Task: estimate the DFT (r2SCAN) result for NdO₉Ta₃ in P2₁/m, #11 (remark: 4f levels left out).
Answer: E above hull 0.0 meV per atom, density 8.25 g/cm³ and formation energy with SOC -3.276 eV atom⁻¹